Simulation summary

[r2SCAN] orthorhombic HgZn₂Te₃ [Imm2]: unit-cell volume = 367.9 Å³, number of formula units Z = 2, volume per atom = 30.66 Å³
[r2SCAN+D4] W5Si3-type Cr₅Si₃: unit cell volume (32 atoms) = 385.0 Å³, volume per atom = 12.03 Å³
[PBEsol] monoclinic CrCuTe₄ [P2/m]: unit cell volume = 147.6 Å³, number of atoms in the cell = 6
[r2SCAN] shandite-type Co₃InSnS₂: conventional cell volume (hexagonal axes, 21 atoms) = 323.2 Å³
[rMS-RPBEl] rhombohedral BaPdCuAl [R3m]: unit cell volume (hexagonal axes) = 291.4 Å³, number of formula units Z = 3
[HSE06] tetragonal ZrCdIn₂ [P4/mmm]: unit cell volume (Z = 1) = 86.20 Å³
[PET-OMat-S (machine-learned potential)] tetragonal PdTl₂ [I4/mcm]: unit cell volume (12 atoms) = 284.4 Å³
[r2SCAN] Ca3ZnO4 [Pmn21]: unit cell volume (16 atoms) = 241.6 Å³, volume per atom = 15.10 Å³
[optB88-vdW] 2H-tungsten ditelluride: unit-cell volume (6 atoms) = 163.0 Å³
[SCAN+rVV10] monoclinic Ca₃Tl₃Se₂SCl₃ [Cm]: unit cell volume (Z = 2) = 690.7 Å³
[PBEsol] tetragonal Cd₂ZnTe₃ [I-4m2]: conventional cell volume (Z = 2) = 384.4 Å³
[r2SCAN] hexagonal MgHf₄InC₂ [P-6m2]: unit cell volume = 143.4 Å³, number of formula units Z = 1
[TM] tetragonal HfIr₂Si₂ [I4/mmm]: unit cell volume (Z = 2) = 151.3 Å³
[r2SCAN] monoclinic Mg₃HfZr₂N₆ [C2/m]: volume of the unit cell = 273.1 Å³, number of formula units Z = 2
[RPBE] orthorhombic VPtNi [Imm2]: unit cell volume = 80.62 Å³, number of atoms in the cell = 6, volume per atom = 13.44 Å³
[MACE-MPA-0+D3(BJ) (machine-learned potential)] ScTaO4 [Cmc21]: unit-cell volume (Z = 4) = 306.5 Å³